Calculations on ZnSc5Se4 (I4/m) with r2SCAN meta-GGA yield an elastic modulus c16 of -17.5 GPa.

With r2SCAN meta-GGA, we obtain for the lanthanum nickel germanide La2Ni2Ge (Immm) an elastic modulus c11 of 137 GPa, an elastic modulus c12 of 54.2 GPa, an elastic modulus c13 of 86.2 GPa, an elastic modulus c22 of 134 GPa, an elastic modulus c23 of 64.1 GPa and an elastic modulus c33 of 104 GPa.

With r2SCAN meta-GGA, we obtain for intermetallic NiCu8Au2 (C2/m) an elastic modulus c44 of 68.0 GPa, an elastic modulus c55 of 33.0 GPa, an elastic modulus c66 of 78.3 GPa, an elastic modulus c15 of -18.8 GPa, an elastic modulus c25 of 3.2 GPa and an elastic modulus c35 of 14.3 GPa.

Calculations on the zirconium niobium oxide ZrNbO4 (C2/m) with r2SCAN meta-GGA yield an elastic modulus c44 of 24.0 GPa, an elastic modulus c55 of 36.4 GPa, an elastic modulus c66 of 36.4 GPa, an elastic modulus c15 of 1.6 GPa, an elastic modulus c25 of 0.0 GPa and an elastic modulus c35 of 0.4 GPa.

Calculations on V2Ir9Zn (P4/mmm) with r2SCAN meta-GGA yield an elastic modulus c11 of 493 GPa, an elastic modulus c12 of 239 GPa, an elastic modulus c13 of 242 GPa, an elastic modulus c33 of 473 GPa, an elastic modulus c44 of 204 GPa and an elastic modulus c66 of 234 GPa.

Calculations on Np2Mo3Si4 (P21/c) with r2SCAN meta-GGA yield an elastic modulus c44 of 85.8 GPa, an elastic modulus c55 of 96.1 GPa, an elastic modulus c66 of 97.2 GPa, an elastic modulus c15 of -12.6 GPa, an elastic modulus c25 of -4.2 GPa and an elastic modulus c35 of 11.9 GPa.

Calculations on P4 S1 Y5 (I4/m) with r2SCAN meta-GGA yield an elastic modulus c11 of 201 GPa, an elastic modulus c12 of 44.5 GPa, an elastic modulus c13 of 30.6 GPa, an elastic modulus c33 of 220 GPa, an elastic modulus c44 of 52.1 GPa and an elastic modulus c66 of 66.2 GPa.

With r2SCAN+rVV10, we obtain for the silver vanadium sulfide Ag3VS4 (P-43m) an elastic modulus c11 of 52.9 GPa, an elastic modulus c12 of 14.1 GPa and an elastic modulus c44 of 5.1 GPa.

With r2SCAN meta-GGA, we obtain for B1 N4 P1 Si1 (R3) an elastic modulus c11 of 473 GPa, an elastic modulus c12 of 119 GPa, an elastic modulus c13 of 112 GPa, an elastic modulus c33 of 378 GPa, an elastic modulus c44 of 39.6 GPa and an elastic modulus c14 of -6.8 GPa.

Calculations on sodium zinc orthosilicate (Pc) with r2SCAN meta-GGA yield an elastic modulus c44 of 48.9 GPa, an elastic modulus c55 of 49.4 GPa, an elastic modulus c66 of 23.8 GPa, an elastic modulus c15 of 1.2 GPa, an elastic modulus c25 of 2.3 GPa and an elastic modulus c35 of -2.3 GPa.

With r2SCAN meta-GGA, we obtain for the magnesium zinc oxide MgZn2O3 (Imm2) an elastic modulus c11 of 224 GPa, an elastic modulus c12 of 75.4 GPa, an elastic modulus c13 of 127 GPa, an elastic modulus c22 of 220 GPa, an elastic modulus c23 of 127 GPa and an elastic modulus c33 of 166 GPa.

Calculations on the bismuth indium selenide BiIn3Se6 (P21/m) with r2SCAN+rVV10 yield an elastic modulus c44 of 16.6 GPa, an elastic modulus c55 of 16.4 GPa, an elastic modulus c66 of 10.0 GPa, an elastic modulus c15 of -1.3 GPa, an elastic modulus c25 of -3.1 GPa and an elastic modulus c35 of -3.5 GPa.

With r2SCAN meta-GGA, we obtain for B2 GdAl an elastic modulus c11 of 79.8 GPa, an elastic modulus c12 of 53.9 GPa and an elastic modulus c44 of 66.3 GPa.

Calculations on Ir2ZrGe (Cmcm) with r2SCAN meta-GGA yield an elastic modulus c44 of 62.0 GPa, an elastic modulus c55 of 107 GPa and an elastic modulus c66 of 114 GPa.

Calculations on intermetallic La3CuAg (Cmcm) with r2SCAN meta-GGA yield an elastic modulus c11 of 65.8 GPa, an elastic modulus c12 of 28.6 GPa, an elastic modulus c13 of 32.3 GPa, an elastic modulus c22 of 56.8 GPa, an elastic modulus c23 of 29.2 GPa and an elastic modulus c33 of 68.4 GPa.

With r2SCAN meta-GGA, we obtain for intermetallic Ba4Pt3Au (Pmm2) an elastic modulus c11 of 65.4 GPa, an elastic modulus c12 of 37.5 GPa, an elastic modulus c13 of 30.3 GPa, an elastic modulus c22 of 62.6 GPa, an elastic modulus c23 of 33.9 GPa and an elastic modulus c33 of 64.2 GPa.

Calculations on the zirconium palladium bismuth antimonide Zr3Pd4Bi2Sb2 (I-42m) with r2SCAN meta-GGA yield an elastic modulus c11 of 150 GPa, an elastic modulus c12 of 83.9 GPa, an elastic modulus c13 of 83.2 GPa, an elastic modulus c33 of 151 GPa, an elastic modulus c44 of 47.0 GPa and an elastic modulus c66 of 52.9 GPa.

Calculations on Mg2In3Sn3 (Pmmm) with r2SCAN meta-GGA yield an elastic modulus c11 of 64.4 GPa, an elastic modulus c12 of 39.0 GPa, an elastic modulus c13 of 43.0 GPa, an elastic modulus c22 of 56.8 GPa, an elastic modulus c23 of 38.2 GPa and an elastic modulus c33 of 64.7 GPa.

With r2SCAN meta-GGA, we obtain for intermetallic Ca6Ag3Sn5 (Cm) an elastic modulus c11 of 81.3 GPa, an elastic modulus c12 of 28.8 GPa, an elastic modulus c13 of 29.5 GPa, an elastic modulus c22 of 81.2 GPa, an elastic modulus c23 of 29.1 GPa and an elastic modulus c33 of 80.5 GPa.

With r2SCAN+rVV10, we obtain for C15H8BrNS2 (P-1) an elastic modulus c45 of -1.7 GPa, an elastic modulus c46 of -0.2 GPa and an elastic modulus c56 of 0.8 GPa.

With r2SCAN meta-GGA, we obtain for TiBi2 (Fddd) an elastic modulus c11 of 124 GPa, an elastic modulus c12 of 55.2 GPa, an elastic modulus c13 of 45.6 GPa, an elastic modulus c22 of 117 GPa, an elastic modulus c23 of 57.4 GPa and an elastic modulus c33 of 152 GPa.

Calculations on mawbyite (PbFe2(AsO4)2(OH)2) with r2SCAN+U yield an elastic modulus c11 of 154 GPa, an elastic modulus c12 of 62.2 GPa, an elastic modulus c13 of 70.4 GPa, an elastic modulus c22 of 167 GPa, an elastic modulus c23 of 62.7 GPa and an elastic modulus c33 of 144 GPa.

Calculations on intermetallic Ca12MgAg5 (Immm) with r2SCAN meta-GGA yield an elastic modulus c44 of 10.4 GPa, an elastic modulus c55 of 15.1 GPa and an elastic modulus c66 of 12.8 GPa.

Calculations on orthorhombic cobalt monophosphide with r2SCAN meta-GGA yield an elastic modulus c44 of 109 GPa, an elastic modulus c55 of 143 GPa and an elastic modulus c66 of 121 GPa.